Na3Mg2OsO6 (C2/m, No. 12) / DFT-r2SCAN / sizes of spin moments (with spin-orbit coupling, Os) 1.39 μB
YCu2Sn2 (C2/m, No. 12), Sn-119 Moessbauer spectrometry / DFT-r2SCAN / isomer shift against CaSnO3 or SnO2 (Sn) 1.76 mm/s / quadrupole splitting (Sn) -1.41 mm/s / field gradient Vzz (Sn) 15.3 ×10²¹ V/m² / field gradient's asymmetry (Sn) 0.84
Ti5AlPb2 (I4/mcm) / DFT-r2SCAN / mean Bader charge (Ti) 0.92 e / mean Bader charge (Al) -1.27 e / mean Bader charge (Pb) -1.66 e
Mg4Ir7Ge6 (Im-3m) / DFT-r2SCAN / reflectance (450 nm) 47 % / reflectance (550 nm) 47 % / reflectance (633 nm) 44 % / reflectance (650 nm) 44 %
monoclinic SiP2O7 (P21/c), (110) surface, ending in O over half a plane of O, O, PO, PO, half a plane of O and O / DFT-r2SCAN / surface energy 0.91 J/m²
FeCoNi (Pnma, No. 62), (001) surface plane, 14.9 Å slab / DFT-r2SCAN (remark: doubtful: the cells may differ in a second way, such as a distortion that only some of them made, so their differences needn't come from the stated change) / work function 4.05 eV
In13Bi3 (Amm2, No. 38) / DFT-r2SCAN / formation energy 0.03 eV per atom
Ga4BP5 (I-4m2, No. 119) / DFT-PBEsol / lowest optical phonon at the zone centre (negative if imaginary) 79.71 cm⁻¹ / mean lattice thermal conductivity at 300 K 35.07 W/(m K) / lattice thermal conductivity across the c axis at 300 K 38.87 W/(m K) / mean lattice thermal conductivity at 300 K with a single isotope of each element 36.81 W/(m K)
BaLa5Sb6 (C2/m, No. 12) / r²SCAN+rVV10 / electrons per atom (filled shells, Ba 5p) 6.0 / band centre from the Fermi level (filled shells, Ba 5p) -12.62 eV / electrons per atom (filled shells, La 5d) 2.0 / electrons per atom (filled shells, La 4f) 0.1 / band centre from the Fermi level (filled shells, La 4f) -0.68 eV / electrons per atom (filled shells, Sb 5s) 1.6
Li2AgBiF6 (R3, No. 146) / r²SCAN shifted to the HSE06 gap / onset of direct absorption at 1 per μm 5.74 eV / theoretical onset above band gap 0.42 eV / onset of direct absorption at 10 per μm 6.01 eV / direct absorption at 589 nm 0.00 per μm / efficiency of an ideal solar cell 0.5 μm thick by direct absorption 0.0 %
Zr2NbAl (Cmcm, No. 63) / DFT-r2SCAN / mean interband ε2 from 800 to 2500 nm 47
Hf6MnCo5 (Cmmm) / r²SCAN + spin-orbit coupling / orbital moments (spins along c, Mn) 0.001 μB
WFeSi2 (P21, No. 4) / DFT-r2SCAN / density 9.41 g/cm³ / energy above competing phases 139 meV/atom / cohesive energy 5.64 eV/atom / states at Fermi level 0.39 per eV per atom
ordered Sr0.5Ca0.5CuAs (P-3m1, No. 164), (0001) surface plane, top layer a half-occupied layer of Ca, then CuAs, from the bulk band edges / DFT-HSE06 (remark: The ionisation energy lies outside the usual range, so it may be wrong) / surface electron affinity 0.82 eV
SrMgP3O2N5 (P21/c, No. 14), S-on-N substitution, 4e site (0.01, 0.7, 0.8) / r²SCAN with HSE06 band edges / zero phonon line (hole capture at charge -1) 3.69 eV / relaxation energy (hole capture at charge -1) 2.01 eV / mean phonon energy (hole capture at charge -1) 59 meV / classical barrier to nonradiative capture (hole capture at charge -1) 0.35 eV / emission peak if radiative (hole capture at charge -1) 1.68 eV / emission width at 300 K (hole capture at charge -1) 0.90 eV
Y3Mg2Au3In (Amm2, No. 38) / DFT-r2SCAN / formation energy -0.80 eV per atom